Computed values

yttrium silver telluride (YAgTe2) (space group P2_12_12_1) by vdW-DF2 -> unit cell volume (Z = 4) 532.7 Å³
SnHg4SeTe4 (space group Imm2) by PET-OMat-S (machine-learned potential) -> volume of the unit cell 748.4 Å³, number of formula units Z 2
CuMgBeAlS4 (space group Pc) by r2SCAN -> conventional cell volume 293.1 Å³, number of atoms in the cell 16
strontium hafnium titanium oxide (Sr2HfTiO6) (space group Fm-3m) by SevenNet-0 (machine-learned potential) -> unit cell volume 527.4 Å³, number of formula units Z 4
Mg2CdSc6In3 intermetallic (space group C2/m) by HSE06 -> unit-cell volume (24 atoms) 538.0 Å³
Pb3S2Se (space group I4/mmm) by MACE-MPA-0 (machine-learned potential) -> unit-cell volume 339.6 Å³, number of formula units Z 2
alumotantite (AlTaO4) by PBE -> unit-cell volume (Z = 4) 247.0 Å³
lead lanthanum selenide (PbLa2Se4) (space group I-42d) by r2SCAN+rVV10 -> conventional cell volume 755.7 Å³, number of formula units Z 4
KLiMn3O6 (space group C2) by SevenNet-0 (machine-learned potential) -> unit cell volume 277.8 Å³, number of formula units Z 2
LiSeO3F (space group P1) by r2SCAN -> cell volume V (6 atoms) 106.5 Å³
Ta2NbCN2 (space group Pm) by HSE06 -> volume of the conventional unit cell 69.19 Å³, number of atoms in the cell 6
beryllium cadmium selenide (BeCd2Se3) (space group Cc) by PET-OMat-S (machine-learned potential) -> cell volume (24 atoms) 597.6 Å³